DFT results

According to r²SCAN+U, SnMnGeO6 in P42nm, #102 has a cell volume V of 183.8 Å³ and a number of atoms in the cell of 18.
At the r²SCAN+U level, HgZn8Fe3(PO4)8 in P-1 shows a unit cell volume (Z = 1) of 644.8 Å³ and a volume per atom of 12.40 Å³.
At the r²SCAN level, Be3B2N4 in P63/mmc, #194 shows a cell volume of 115.0 Å³ and a number of formula units Z of 2.
At the r²SCAN+rVV10 level, Ga2Cu2Te3S in C2, #5 shows a unit cell volume of 392.5 Å³, a number of formula units Z of 2 and a volume per atom of 24.53 Å³.
According to r²SCAN, Cu3Pt2Tb in P6/mmm, #191 has a unit cell volume of 95.64 Å³ and a number of atoms in the cell of 6.
According to AM05, La3GeTe2 in P-3m1, #164 has a conventional cell volume (Z = 1) of 191.5 Å³.
At the r²SCAN+SOC level, Zn4Mg6Ba in P-6m2, #187 shows a unit cell volume of 239.9 Å³ and a number of atoms in the cell of 11.
At the GGA-PBEsol level, BAl3PSb3 in R3m, #160 shows a unit-cell volume (hexagonal axes) of 595.0 Å³ and a number of formula units Z of 3.
At the RPBE level, Au2AgN in P4/mmm, #123 shows a cell volume of 85.62 Å³ and a number of formula units Z of 1.
At the PET-MAD-S 1.6 (machine-learned potential) level, wurtzite MgS in P63mc shows a unit cell volume (4 atoms) of 90.86 Å³.
At the PET-OMat-S (machine-learned potential) level, HfGeO4 in Cmmm, #65 shows a unit cell volume of 135.1 Å³ and a number of formula units Z of 2.
According to r²SCAN, AgMoO2(AsO4) in P21/c has a unit cell volume of 483.5 Å³, a number of atoms in the cell of 36 and a volume per atom of 13.43 Å³.
At the r²SCAN level, Au4La3Si4 in Immm, #71 shows a unit-cell volume of 475.6 Å³ and a number of atoms in the cell of 22.
At the GGA-PBE level, W shows a volume of the conventional unit cell (2 atoms) of 32.01 Å³.
According to GGA-PBEsol, MgSc2CSn in P4/mmm has a cell volume V (Z = 1) of 88.51 Å³.
According to PET-OMat-S (machine-learned potential), ZnHg4CdS6 in Cm, #8 has a unit cell volume (24 atoms) of 613.8 Å³ and a volume per atom of 25.57 Å³.
According to r²SCAN, SnLa2CaO6 in R3, #146 has a unit cell volume (hexagonal axes) of 436.0 Å³ and a number of atoms in the cell of 30.
According to r²SCAN, ZnK2MgH5F in I4mm, #107 has a unit-cell volume (Z = 2) of 245.4 Å³.
According to r²SCAN, HfSc3C2 in R-3m, #166 has a unit cell volume (hexagonal axes) of 620.3 Å³ and a number of formula units Z of 6.
According to PET-OMat-S+D3(BJ) (machine-learned potential), cubic NiRbF3 in Pm-3m, #221 has a conventional cell volume of 69.00 Å³ and a number of formula units Z of 1.
At the r²SCAN level, ZnMg4Ca2 in R-3m, #166 shows a unit cell volume (hexagonal axes) of 531.7 Å³ and a number of atoms in the cell of 21.
At the GGA-PBEsol level, NiMnCo2B2 in Fmm2, #42 shows a cell volume (Z = 4) of 207.5 Å³.
At the GFN1-xTB (tight binding) level, SnMo3S5Se3 in P3m1, #156 (remark: doubtful: it relaxed to a cell whose proportions differ from the given one's by over 8%) shows a unit cell volume (12 atoms) of 218.4 Å³.
At the r²SCAN+rVV10 level, K2Cd3Te4 in P-3m1 shows a conventional cell volume of 626.2 Å³ and a number of formula units Z of 2.
According to r²SCAN+SOC, Ta3Hf2Si4 in P21/c, #14 has a unit-cell volume of 291.9 Å³ and a number of atoms in the cell of 18.
According to r²SCAN, Sn3Ca4Sr3N2 in Cmmm, #65 has a unit cell volume (Z = 2) of 627.6 Å³.
According to r²SCAN+rVV10, Sn4PtIr in P4/mmm, #123 has a cell volume (6 atoms) of 130.3 Å³ and a volume per atom of 21.72 Å³.
At the r²SCAN level, Ag5Ta in P4/mmm, #123 shows a volume of the conventional unit cell of 103.6 Å³, a number of atoms in the cell of 6 and a volume per atom of 17.27 Å³.
At the PET-OMat-S (machine-learned potential) level, AlFeZrHf in F-43m, #216 shows a cell volume V (Z = 4) of 272.5 Å³ and a volume per atom of 17.03 Å³.
At the HISS+SOC level, In2Cu2STe3 in C2, #5 shows a unit cell volume (16 atoms) of 443.5 Å³.
At the r²SCAN+SOC level, GaZr2 in I4/mcm, #140 shows a cell volume (12 atoms) of 244.3 Å³.
According to r²SCAN+rVV10, ScBi3S6 in P21/c, #14 has a cell volume of 481.4 Å³ and a number of formula units Z of 2.